Simulation summary

| crystal | symmetry | system | theory | formation energy in the +3 charge state with the Fermi level at the valence band maximum [eV] | formation energy in the +2 charge state with the Fermi level at the valence band maximum [eV] | formation energy in the 0 charge state with the Fermi level at the valence band maximum [eV] | formation energy in the -1 charge state with the Fermi level at the valence band maximum [eV] |
|---|---|---|---|---|---|---|---|
| Bi6SeO12 | R-3 | N_O center, 18f site at (0.04, 0.16, 0.89), in equilibrium with the host's decomposition products | r²SCAN with HSE06 band edges | 0.70 | 1.40 | 3.90 | 5.58 |